[r2SCAN meta-GGA] ScRhGe (Pnma): partial DOS of Sc 3d states at EF per eV and Sc atom = 0.45, partial DOS of Rh 4d states at EF per eV and Rh atom = 0.28, partial DOS of Ge 4s states at EF per eV and Ge atom = 0.016, partial DOS of Ge 4p states at EF per eV and Ge atom = 0.22
[r2SCAN meta-GGA] Pt6Ba2BSb (R-3m, #166): partial DOS of Ba 5d states at EF per eV and Ba atom = 0.27, partial DOS of Pt 5d states at EF per eV and Pt atom = 0.40, partial DOS of B 2p states at EF per eV and B atom = 0.18, partial DOS of Sb 5s states at EF per eV and Sb atom = 0.019, partial DOS of Sb 5p states at EF per eV and Sb atom = 0.43
[r2SCAN meta-GGA] Y2MnPt3Si4 (P-4m2): partial DOS of Y 4d states at EF per eV and Y atom = 0.36, partial DOS of Mn 3d states at EF per eV and Mn atom = 0.34, partial DOS of Pt 5d states at EF per eV and Pt atom = 0.13, partial DOS of Si 3p states at EF per eV and Si atom = 0.19
[r2SCAN meta-GGA] Sn2Au3La (Immm, #71): partial DOS of La 5d states at EF per eV and La atom = 0.58, partial DOS of La 4f states at EF per eV and La atom = 0.057, partial DOS of Au 5d states at EF per eV and Au atom = 0.076, partial DOS of Sn 5s states at EF per eV and Sn atom = 0.041, partial DOS of Sn 5p states at EF per eV and Sn atom = 0.38